DFT results

tetragonal Be2GeSiP4 (space group I-4) by r2SCAN+rVV10 → magnetic moment 0.0 μB/atom
hexagonal soda ash (space group P63/mmc) by HSE06 hybrid DFT → computed minimum direct band gap 5.13 eV, computed band gap with SOC 5.13 eV
C12H12N2O4S2 (space group C2/c) by r2SCAN+rVV10 → H–N nearest-neighbor distance 1.02 Å, C–H nearest-neighbor distance 1.08 Å, C–O nearest-neighbor distance 1.22 Å, first-neighbor distance r(C–C) 1.39 Å, C–S nearest-neighbor distance 1.65 Å
monoclinic AgRhF6 (space group P21/c) by r2SCAN meta-GGA → K/μ 2.27, longitudinal elastic wave velocity (vl) 3.00 km s⁻¹, transverse wave speed cT 1.58 km s⁻¹, average sound speed v_avg 1.77 km s⁻¹, T_Debye 219 K, lower limit of lattice thermal conductivity 0.59 W/m·K
monoclinic CsFeScTe3 (space group P21/m) by r2SCAN+rVV10 → molecular-field ordering temperature 603 K, Curie–Weiss temperature 540 K, magnon bandwidth W 209 meV
Zn3Mn3O8 (space group C2/m), (20-1) surface, ending in Zn over O, from the bulk band edges by HSE06 hybrid DFT → surface electron affinity (EA) 5.0 eV
triclinic HfZrO4(110) [baddeleyite (110)] grown on tetragonal MgF2(101) by r2SCAN+rVV10 with HSE06 band edges → VBO (HfZrO4 relative to MgF2) 2.65 eV, CBO (HfZrO4 relative to MgF2) -1.61 eV
cubic Au3TiTe4 (space group P-43m) by r2SCAN+rVV10 → shear modulus G 12.6 GPa, elastic modulus (E) 32.6 GPa, Poisson ratio (ν) 0.30, calculated density 8.26 g cm⁻³, bulk modulus B 27.0 GPa, elastic anisotropy index Aᵁ 0.00
cubic Nb4Co2C (space group Fd-3m) by r2SCAN meta-GGA → single-crystal elastic constant C11 353 GPa, single-crystal elastic constant C12 148 GPa, single-crystal elastic constant C44 99.1 GPa
triclinic HgGaAlS3Se (space group P1), (010) plane strained biaxially by -1% by DFT (PBEsol) → lowest ω_opt(Γ) (< 0 if imaginary) 53.58 cm⁻¹, average high-frequency dielectric constant 7.004, isotropically averaged refractive index n(λ → ∞) 2.647
cubic La2O3 (space group Ia-3) by vdW-DF3-opt2 → computed minimum direct band gap 3.51 eV; vs expt.: La2O3 (C-form, Ia-3): optical gap = 5.6 eV (film, onset of strong absorption, UV absorption edge)
InGeSb (space group R-3m) by DFT (PBEsol) (remark: metallic, and in good metals electrons carry most of the heat; the lattice part leaves out scattering by electrons, so may be too high) → lowest ω_opt(Γ) (< 0 if imaginary) 29.29 cm⁻¹, κL (⊥ c, 300 K) 5.155 W/m·K, direction-averaged lattice contribution to the thermal conductivity at room temperature with every element isotopically pure 5.053 W/m·K
orthorhombic Ba2MnAlS5 (space group Cmc21) by r2SCAN+rVV10 → me* (DOS) 3.4 m_e, effective density of states in the conduction band at room temperature 1.6e+20 cm^-3, CB1–CB2 separation within the CBM spin channel 1.22 eV, hole effective mass mh* 2.1 m_e, effective hole mass for density of states calculations 4.4 m_e, VB effective density of states at room temperature 2.3e+20 cm^-3
monoclinic NH4Sm(C2O4)(SO4)·H2O (space group P21/c) by r2SCAN+rVV10 shifted to the HSE06 gap → real part of the refractive index at 589 nm with the electric field 3° off the a axis 1.65, refractive index along the b axis at 589 nm 1.65, index of refraction at 589 nm almost perpendicular to the ab-plane 1.68
trigonal V6C5 (space group P3112) by DFT (PBEsol) → SC gap 0.024 meV, London penetration depth λL 100 nm, superconducting coherence length 1200 nm, renormalized Sommerfeld coefficient γ0(1 + λep) 18 mJ/(K² mol of formula units), D(EF) including both spins 0.53 per eV per atom, intraband plasma frequency Ωp 2.2 eV
Sr5CaBr12 (space group C2/m) by r2SCAN+rVV10 → volume per atom 36 Å³ per atom
non-crystalline Se-Sb-As (24 at.% Sb and 18 at.% As, balance Se) by r2SCAN+rVV10 (remark: a learned potential made the glass) → constant-volume specific heat (harmonic approximation, 500 K) 0.278 kJ/(kg K), constant-volume specific heat (harmonic approximation, 600 K) 0.279 kJ/(kg K)
non-crystalline Hf-Ti-O (cation ratio Hf:Ti = 64:36) by r2SCAN meta-GGA (remark: a learned potential made the glass) → total dielectric constant (electronic + ionic) 21.862
ZrRu3Ga2 (space group P4/mmm) by r2SCAN meta-GGA → electronic DOS at the Fermi energy 0.55 per eV per atom
K3Mg2US6 (space group C2/m) by r2SCAN meta-GGA → conduction-band effective mass 7.60 m_e
orthorhombic Hf2NbC2N (space group Imm2) by PET-MAD-S 1.6 (machine-learned potential) → bulk modulus B0 226 GPa
AgBiSBr2 (space group Cmcm) by TM → computed minimum direct energy gap 0.575 eV
monoclinic TlRhO2 (space group P21/m) by r2SCAN+rVV10 shifted to the HSE06 gap → n(589 nm) at 25° from c 3.39, real part of the refractive index at 589 nm with the electric field 24° off the a axis 3.80, refractive index along the b axis at 589 nm 4.24
rhombohedral TiCrC(11-20) (space group R3m), 8.9-Å-thick slab by WC → density of states N(E) averaged over approximately EF ± 0.2 eV 0.726 states/eV per atom
hexagonal La3CuAl3Ge2 (space group P-62m) by PET-MAD-S 1.6 (machine-learned potential) → lowest ω_opt(Γ) (< 0 if imaginary) 61.83 cm⁻¹
orthorhombic SrMnOS (space group Pnma) by r2SCAN meta-GGA → Néel transition temperature 223 K, molecular-field ordering temperature 560 K, Curie–Weiss temperature -607 K, magnon bandwidth W 58 meV, max. magnon speed 20 km s⁻¹
Zr2Pt2SnGe (space group Pm) by r2SCAN + SOC → spin splitting ΔEVB 0.00 meV, linear spin-splitting coefficient for holes 0.05 eV Å, energy separation of the spin-split conduction bands 16 meV, spin-splitting strength α in the conduction band 0.28 eV Å
monoclinic Ag2HgSiTe2Se2 (space group C2), n-type conduction by HSE06 + SOC → maximum power factor divided by relaxation time at room temperature with a Seebeck coefficient magnitude of at least 100 μV/K 1.4 ×10¹⁰ W/(m K² s), maximum power factor divided by relaxation time at 600 K with a Seebeck coefficient magnitude of at least 100 μV/K 15 ×10¹⁰ W/(m K² s)
cubic V4Co3Os (space group Im-3m) by MACE-MPA-0 (machine-learned potential) → volume per atom 12 Å³ per atom
trigonal K3SnGe2Br9 (space group P-3m1) by r2SCAN+rVV10 shifted to the HSE06 gap → computed excess of the optical onset over the energy gap 0.05 eV, direct-transition absorption onset at α = 10 × 10⁴ cm⁻¹ 1.84 eV, direct absorption coefficient at 589 nm 15 per μm, photovoltaic efficiency limit of a 0.5 μm film from direct optical transitions 23.3 %
tetragonal ZnAl2GeN4 (space group I-42m) by r2SCAN meta-GGA → ordinary index of refraction no (E ⊥ c) 2.204, refractive index for light polarized along the c axis 2.202
SrCu4Si2 (space group Cmmm) by r2SCAN meta-GGA → free-carrier plasma energy without interband screening 6.29 eV, unscreened plasma energy (minimum over polarisation directions) 5.92 eV, lowest plasmon energy 14.44 eV, LSPR quality factor −ε′/ε″ (λ = 633 nm) 0.43, total solar absorptance of an opaque surface 38 %, daylight transmission at 10 nm thickness 41 %